{"formula": "BiNbF10", "sg": "P-1", "xc": "DFT-HSE06", "calculated least direct gap [eV]": 4.94, "calculated band gap with spin-orbit coupling [eV]": 4.99, "calculated least direct gap with spin-orbit coupling [eV]": 4.99}
{"formula": "CaCo2Si4O12", "sg": "C2", "xc": "DFT-HSE06", "calculated least direct gap [eV]": 2.84}
{"formula": "Cs3Ba2NpS6", "sg": "C2/m", "xc": "DFT-HSE06", "calculated least direct gap [eV]": 1.81}
{"formula": "BaCd2AsP", "sg": "P3m1, trigonal", "xc": "DFT-HSE06", "calculated least direct gap [eV]": 1.20, "calculated band gap with spin-orbit coupling [eV]": 1.14}